Computed values

At the r2SCAN level, monoclinic LuYO2(O2) (No. 8) shows a static permittivity of 11.0. At the r2SCAN and HSE06 level, NaPr2OsO6 (P21/c) shows a static permittivity of 15.9. According to r2SCAN+D4, matlockite-type BaFCl (+3.6% shear, axes [001] and [110]) has a static permittivity of 8.1. At the r2SCAN level, SrTa2O6 (C2/m) shows a static permittivity of 12.2. Experiment gives SrTa2O6 (phase not stated) a static permittivity of 110. At the PBEsol level, monoclinic Mg3Zn3GeO8 (No. 12) shows a static permittivity of 13.2. According to PBEsol, monoclinic CsSnF2Br (No. 8) (under uniaxial strain of +1.5% in the [010] direction, other dimensions fixed) has a static permittivity of 12.8. At the LDA level, rhombohedral Ti2Pt2GePb (No. 160) (remark: doubtful) shows a static permittivity of 26.7. At the r2SCAN level, orthorhombic YInO3 (No. 33) (in the BiInO3 lattice) shows a static permittivity of 22.7. Experimentally, unstrained YInO3 (hexagonal, P63cm) has a static permittivity of 10 (298 K, impedance analysis). According to PBEsol, H-type La2Si2O7 (under uniaxial strain of +1.6% in the [010] direction, other dimensions fixed) has a static permittivity of 15.6. At the r2SCAN level, monoclinic La2ScAlS6 (No. 14) shows a static permittivity of 21.8. At the r2SCAN and r2SCAN+rVV10 level, trigonal AlSiAsS (No. 156) shows a static permittivity of 8.3. At the r2SCAN and r2SCAN+rVV10 level, rhombohedral Rb4PbBr6 (No. 167) shows a static permittivity of 7.2. According to r2SCAN+rVV10 and HSE06, Ba2CrS4 (Pnma) has a static permittivity of 15.6. At the r2SCAN level, Li4TaNb3O12 (R3) shows a static permittivity of 36.0. According to PBEsol, trigonal BaTa2O6 (No. 162) (-3% isotropic strain within the (11-20) plane) has a static permittivity of 15.6. As measured, BaTa2O6 (phase not stated) has a static permittivity of 22 (film, sputtered). According to r2SCAN and HSE06, hexagonal Dy3FeGaS7 (No. 173) has a static permittivity of 15.9.